With DFT (PBEsol), we obtain for AgNaMnTe₂ in F222 a hole effective mass (harmonic mean over directions) of 0.497 m_e and a largest atomic spin magnetic moment of 3.938 μ_B.
Calculations on CsBiSSe in R3m with r²SCAN+SOC (remark: doubtful) yield a hole effective mass (harmonic mean over directions) of 0.749 m_e.
Calculations on Hf₂N₂Se in Immm with mTASK yield a hole effective mass (harmonic mean over directions) of 0.512 m_e.
Calculations on Rb₃TaSe₄ in I-43m with AM05 yield a hole effective mass (harmonic mean over directions) of 1.264 m_e.